Simulation summary

Yb2OS2 (P21/c, monoclinic) by DFT-r2SCAN -> total magnetic moment per formula unit 2.0 μB
CdPb3Cu2O6 (P4mm) by DFT-r2SCAN -> total magnetic moment 0.40 μB per formula unit
La36Mo5O66(SO6) (P-1, triclinic) by DFT-r2SCAN -> magnetic moment per formula unit 0.00 μB
HgGa4As4S (R3m, rhombohedral) by r2SCAN+rVV10 -> magnetic moment per formula unit 0.00 μB
IrPS (Pmn21, orthorhombic) by DFT-r2SCAN -> net magnetic moment 0.00 μB per formula unit
Zr4Co3NiGe4 (I-42m) by DFT-r2SCAN (remark: another spin order may be lower) -> net magnetic moment 3.23 μB per formula unit
MgBi (R-3m) by r2SCAN+rVV10 -> magnetic moment 0.00 μB/formula unit
Bi2O2(TeO3) (Cmc21, orthorhombic) by DFT-HSE06 -> total magnetic moment 0.00 μB per formula unit
ZnGeTeO6 (P312, trigonal) by DFT-r2SCAN -> net magnetic moment 0.00 μB/formula unit
Tl8HfTi3O20 (Pm, monoclinic) by DFT-HSE06 -> total spin moment 0.00 μB/formula unit
UNiP2 (P4/nmm) by mTASK (remark: another spin order may be lower) -> total magnetic moment per formula unit 1.54 μB
defect chalcopyrite ZnAl2Se4 by DFT-r2SCAN -> net moment 0.00 μB/formula unit
Cu3Be2B3Te8 (P-4, tetragonal) by r2SCAN+rVV10 -> total magnetic moment 0.00 μB per formula unit
PrAlGe (I41md, tetragonal) by DFT-r2SCAN (remark: 4f moments left out) -> magnetic moment 0.00 μB per formula unit
BaCuSi (P63/mmc) by rev-vdW-DF2 -> net magnetic moment per formula unit 0.00 μB
PbCoAsO5 (C2/m, monoclinic) by DFT-r2SCAN -> total spin moment per formula unit 0.00 μB
laurionite-type Pb(OH)I by DFT-r2SCAN -> net moment 0.00 μB per formula unit
Cs2AgRhCl6 (Fm-3m, cubic) by DFT-PBE -> total spin moment 0.00 μB per formula unit
SrScO (Cmcm, orthorhombic) by DFT-r2SCAN -> net magnetic moment per formula unit 0.00 μB
TiCuAu (Imm2, orthorhombic) by DFT-r2SCAN -> magnetic moment 0.00 μB/formula unit
YTi4N4 (I4/m, tetragonal) by DFT-r2SCAN -> total spin moment 0.00 μB per formula unit
double perovskite NaBa2ReO6 by DFT-PBE -> total spin moment 0.00 μB/formula unit
Sr2NdBiO6 (P21/c) by DFT-r2SCAN (remark: 4f moments left out) -> net moment 0.00 μB/formula unit
Ba3TiAu4 (I-43m, cubic) by DFT-PBEsol -> net magnetic moment 0.00 μB per formula unit